First-principles data

- orthorhombic scandium iridium copper boride (ScIr2CuB2) (space group Cmmm): r²SCAN+D3(BJ)-ATM average volume per atom 12.3 Å³/atom
- amorphous Si0.9La0.1O1.67N0.19 on a 4H-SiC substrate: r²SCAN with hybrid band edges (remark: a learned potential made the glass) valence band offset (hole barrier) 2.016 eV
- CuAu5 (space group Amm2): r²SCAN average imaginary part of the interband relative permittivity (800–2500 nm) 9.0
- Sc3Ir2Sn3 (space group P-62m): PBEsol average volume per atom 19.3 Å³/atom
- Sc5Al3 (space group P4/mmm): r²SCAN bulk modulus B 74 GPa
- triclinic potassium tin vanadium chloride (KSn2VCl8) (space group P-1): r²SCAN+U+rVV10 average Bader charge of K 0.88 e, average Bader charge of Sn 1.34 e, average Bader charge of V 1.76 e, average Bader charge of Cl -0.67 e
- monoclinic CsHSeO4 (space group P21/c): diffusion Monte Carlo on cohesion (with LDA's fixed nodes, against r²SCAN) diffusion Monte Carlo correction to the cohesive energy -0.01 eV per atom
- triclinic C15H10Br2O (space group P-1): r²SCAN+rVV10 average Bader charge of C -0.01 e, average Bader charge of O -1.11 e, average Bader charge of Br -0.09 e
- film of orthorhombic SrGd2O4(001) on tetragonal Sr3SiO5(110): r²SCAN+rVV10 work of separation 1.12 J m-2, d_min (film–substrate) 2.37 Å, potential step due to the interface dipole 1.14 eV
- rhombohedral thallium niobium sulfide (Tl2Nb3S6) (space group R32): r²SCAN bulk modulus B 58 GPa
- BaCaO2 (space group P4/mmm): LDA computed energy gap 1.68 eV
- tetragonal Pd5Zn4In intermetallic (space group P4/mmm): r²SCAN (remark: elastically unstable) elastic modulus c11 158 GPa, elastic modulus c12 166 GPa, elastic modulus c13 136 GPa, elastic modulus c33 195 GPa, elastic modulus c44 74.5 GPa, elastic modulus c66 75.0 GPa
- rhombohedral barium calcium phosphide (BaCa8P6) (space group R-3): MACE-MPA-0 (machine-learned potential) average volume per atom 28.0 Å³/atom
- NbW7 (space group P4/mmm): r²SCAN N(EF) including spin-orbit coupling 0.32 per eV per atom, E_coh with spin-orbit coupling 7.48 eV per atom
- trigonal chromium titanium telluride (Cr4TiTe8) (space group P-3m1): r²SCAN+rVV10 elastic modulus c11 101 GPa, elastic modulus c12 32.2 GPa, elastic modulus c13 32.2 GPa, elastic modulus c33 65.2 GPa, elastic modulus c44 40.1 GPa, elastic modulus c14 7.0 GPa
- monoclinic barium lanthanum cobalt oxide (Ba6La2Co4O15) (space group Cc): r²SCAN+U dNN(Co–O) 1.80 Å, dNN(La–O) 2.37 Å, dNN(Ba–O) 2.55 Å
- CaCdSn2Se4 (space group P2/m), Sn on Ca's site, in the growth that favours it most: r²SCAN+rVV10 with HSE06 band edges (remark: further charges may be stable) formation energy at the VBM for charge state +2 0.74 eV, formation energy at the VBM for charge state +1 0.62 eV, formation energy at the VBM for charge state 0 0.47 eV
- SrCa3Ni (space group P-1): r²SCAN+rVV10 Ni 3d orbital occupancy per atom 9.2, centre of gravity of the occupied Ni 3d states with respect to the Fermi energy -1.51 eV
- orthorhombic Ga2InAlAs3Sb (space group Amm2), +4.5% (001) biaxial strain, out-of-plane dimension fixed: r²SCAN+SOC strain energy per atom 40.83 meV/atom, average of the two in-plane principal stresses (tension taken as positive) 5.120 GPa
- La5Zn2Al (space group I4/mcm): r²SCAN ρ 5.95 g cm⁻³
- L10 IrMn (space group P4/mmm): r²SCAN phonon contribution to the Helmholtz free energy (T = 50 K) 33 meV/atom, phonon contribution to the Helmholtz free energy (T = 100 K) 30 meV/atom, phonon contribution to the Helmholtz free energy (T = 200 K) 14 meV/atom, phonon contribution to the Helmholtz free energy (T = 298 K) -14 meV/atom, phonon contribution to the Helmholtz free energy (T = 600 K) -140 meV/atom, phonon contribution to the Helmholtz free energy (T = 1000 K) -367 meV/atom
- monoclinic europium tungsten oxide (Eu2W3O12) (space group C2/c), (010) face, terminated by 4 O, with 2 O beneath, from the bulk band edges: r²SCAN surface ionization potential (IP) 7.94 eV
- tetragonal zinc indium iodide (ZnInI3) (space group P42/nmc): r²SCAN+rVV10 E_exf per unit area 16.0 meV Å⁻²
- tetragonal HfSiO4 (space group I41/amd), n-type carriers: r²SCAN+SOC thermoelectric power at room temperature and a carrier density of 1e+18 cm⁻³ -777 μV/K, thermoelectric power at room temperature and a carrier density of 1e+19 cm⁻³ -579 μV/K, thermoelectric power at room temperature and a carrier density of 1e+20 cm⁻³ -380 μV/K, thermoelectric power at room temperature and a carrier density of 1e+21 cm⁻³ -180 μV/K
- SrMg6Al2 (space group P4/mmm), +0.75% biaxial strain in the (001) plane: PET-OMAD-S (machine-learned potential) strain energy per atom 0.221 meV/atom, average of the two in-plane principal stresses (tension taken as positive) 0.190 GPa
- orthorhombic PrC6N9 (space group Cmcm): r²SCAN shifted to the HSE06 gap (remark: 4f levels left out) direct optical absorption onset E_onset at 1 μm⁻¹ 5.23 eV, computed excess of the optical onset over the energy gap 0.37 eV, direct optical absorption onset E_onset at 10 μm⁻¹ 5.52 eV, α at 589 nm (direct transitions only) 0.00 per μm, theoretical maximum power conversion efficiency of a 0.5 μm thick solar cell from direct absorption 0.0 %
- bixbyite In2O3 (space group Ia-3), Mg on In's site next to a vacancy of In: HSE06 binding energy of the complex for EF = Ev + Eg/2 (energy cost of separating the pair) 0.68 eV, binding energy of the complex for neutral pair from neutral constituents (energy cost of separating the pair) 1.22 eV
- orthorhombic potassium zinc hydride (K2ZnH4) (space group Pnma): r²SCAN specific heat at constant volume at 298 K 0.754 J/g·K
- monoclinic PbOsP2O8 (space group C2/m): r²SCAN Os-site μ_spin magnitude (incl. SOC) 0.91 Bohr magnetons
- tetragonal Ti4IrCu intermetallic (space group P4/mmm): MS0 formation energy from the elements -0.45 eV per atom
- tetragonal tin oxide (Sn3O4) (space group P42/mbc), temperature: 600 K: r²SCAN a-axis lattice thermal conductivity of a single 100 nm grain 1.8 W/(m K), b-axis κph within one 100 nm crystallite 1.8 W/(m K), lattice thermal conductivity along the c axis within a single 100 nm grain 3.4 W/(m K)
- V2O3 (space group Iba2): r²SCAN+U magnetic moment 0.00 Bohr magnetons per atom